Computed values

r2SCAN+rVV10 with HSE06 band edges predicts that antisite mercury on the selenium sublattice in cubic Hg$_{3}$Se$_{2}$Cl$_{2}$ in I2$_{1}$3, #199 (in the growth that favours it most) has an energy of formation for net charge +2 with the electron chemical potential at the VBM of -2.05 eV, an energy of formation for net charge +1 with the electron chemical potential at the VBM of -0.26 eV, an energy of formation for net charge 0 with the electron chemical potential at the VBM of 1.17 eV, an energy of formation for net charge -1 with the electron chemical potential at the VBM of 3.96 eV, an energy of formation for net charge -2 with the electron chemical potential at the VBM of 6.33 eV and an energy of formation for net charge -3 with the electron chemical potential at the VBM of 9.39 eV.